monoclinic Au2InSb in Pm, monoclinic, under uniaxial strain of -0.75% in the [010] direction | WC | computed energy gap: 0.0 eV
YNiAl in P-62m | r2SCAN | bulk modulus K: 99 GPa
Au2Cu8Ge, (100) thin film, approximately 13 Å thick, indexed in the ordered unit cell, with Ag on the outermost Au sites | PBEsol | work function: 4.8 eV
orthorhombic Na2PdS2 in Cmc21, orthorhombic | r2SCAN | wavenumber of the most intense infrared band: 309 cm⁻¹ | IR intensity of the most intense mode: 427 km/mol | combined IR intensity of all vibrational modes: 979 km/mol | highest polar LO phonon frequency: 348 cm⁻¹
tetragonal Al2NiS4 in P4122, tetragonal, temperature: 600 K | r2SCAN | percentage ratio of third-order to harmonic forces under classical thermal sampling: 24 | percentage contribution of four-phonon processes to the scattering of heat-carrying phonons: 6 | percentage contribution of tunneling to thermal conductivity: 10
triclinic C10H22Cl2N2O4 in P-1, triclinic | r²SCAN+rVV10 | bulk/shear modulus ratio: 3.11 | vl: 3.63 km/s | shear wave velocity: 1.72 km/s | Debye-averaged speed of sound: 1.93 km/s | TD: 276 K | glass limit of κ_lat: 0.90 W/(m·K)
trigonal Ge3H4Si in P3m1, trigonal | r²SCAN+rVV10 | bulk modulus K: 24 GPa
orthorhombic H8KN3 in C2221, orthorhombic, conduction electrons | HSE06+SOC | absolute Seebeck coefficient S(T = 300 K) at doping level N = 1e+18 cm⁻³: -398 uV/K | absolute Seebeck coefficient S(T = 300 K) at doping level N = 1e+19 cm⁻³: -208 uV/K | absolute Seebeck coefficient S(T = 300 K) at doping level N = 1e+20 cm⁻³: -66 uV/K
orthorhombic Ca4PdZn3 in Pmm2, orthorhombic | r2SCAN | interband ε2 at 3 eV: 3.9 | interband ε2 at 5 eV: 3.3
rhombohedral CeCl6K3 in R-3, rhombohedral | HSE06 | computed energy gap: 4.8 eV
orthorhombic HgMgSe2 in Pmn21, orthorhombic, conduction electrons | r²SCAN+SOC | absolute Seebeck coefficient S(T = 600 K) at doping level N = 1e+18 cm⁻³: -327 uV/K | absolute Seebeck coefficient S(T = 600 K) at doping level N = 1e+19 cm⁻³: -151 uV/K | absolute Seebeck coefficient S(T = 600 K) at doping level N = 1e+20 cm⁻³: -49 uV/K
film of cubic AlAs(110) on cubic Si(110) | r²SCAN+rVV10 with HSE06 band edges (remark: this method missed its lab check) | conduction band lineup (AlAs measured from Si): 0.31 eV
cubic IrTa7 in Pm-3, cubic | OFR2 | density of states N(E) averaged over approximately EF ± 0.2 eV: 0.842 states/eV per atom
tetragonal B4NiPr in I4/mmm, tetragonal | r2SCAN | V/N: 11 A^3/atom
tetragonal As5Co5Ta4 in I-4, tetragonal, positive charge carriers (holes) | r²SCAN+SOC (remark: The undoped crystal's own electrons and holes change the coefficient by 10 μV/K or more up to 10¹⁹ per cm³ at 900 K, and the second set's often at heavier doping and lower temperature too. Those values, of which some even have their sign reversed, hang on the gap, and on giving electrons and holes the same relaxation time. r2SCAN usually makes a gap too narrow. HSE06 gives these bands a gap of 1.81 eV; The holes are so heavy that they may hop rather than move in bands, which the calculation assumes) | maximum S²σ/τ at 300 K: 14 ×10¹⁰ W/(m K² s) | maximum S²σ/τ at 600 K: 14 ×10¹⁰ W/(m K² s) | maximum S²σ/τ at 900 K: 13 ×10¹⁰ W/(m K² s)
monoclinic AgAsCu2STe3 in Cm, monoclinic | PBEsol | computed energy gap: 0.0 eV
orthorhombic SeTe5Zn6 in Pmm2, orthorhombic | PBEsol | bulk modulus K: 52 GPa
cubic AlNbO6Pb2 in Fm-3m, cubic | MACE-MPA-0 (machine-learned potential) | lowest ω_opt(Γ) (< 0 if imaginary): -50.40 cm⁻¹
TiAl3-type InPd3 in I4/mmm, tetragonal, temperature: 300 K | r2SCAN (remark: metallic, and in good metals electrons carry most of the heat; the lattice part leaves out scattering by electrons, so may be too high) | electronic thermal conductivity LσT at 300 K (Wiedemann–Franz): 170 W/(m·K) | lattice contribution to the thermal conductivity along a within one grain of size 100 nm: 4.7 W/(m·K) | grain-interior phonon thermal conductivity parallel to b at 100 nm grain size: 4.7 W/(m·K) | single-grain lattice thermal conductivity κl (c axis, 100 nm grain): 6.3 W/(m·K)
monoclinic HgS2Zn in Cm, monoclinic, S self-interstitial (S(i)), growth conditions giving the lowest defect formation energy | r²SCAN with HSE06 band edges (remark: further charges may be stable) | formation energy (EF = Eg/2): 1.81 eV
TaNb2Mo3 in Cmm2, V substituting for Ta, 1 in 4 | PBEsol | substitution energy E_sub: 0.1 eV
junction between AlxGa1−xP (x = 0.375) and AlP on a (001) GaP substrate | HSE06+SOC | conduction band lineup (AlP measured from Al0.375Ga0.625P): -0.391 eV | valence band lineup (Al0.375Ga0.625P measured from AlP): 0.380 eV | computed band gap Eg of Al0.375Ga0.625P: 2.215 eV | computed band gap Eg of AlP: 2.204 eV
monoclinic Mg2Pd4Zn3 in C2/m, monoclinic | r2SCAN | density ρ: 8.40 g/cm3
cubic CrNSc3 in Pm-3m, cubic | MS2 (remark: not the ground state) | density of states N(E) averaged over approximately EF ± 0.2 eV: 0.634 states/eV per atom | spin polarization near the Fermi level: -19.07 % | maximum spin magnetic moment on a single atom: 3.935 μB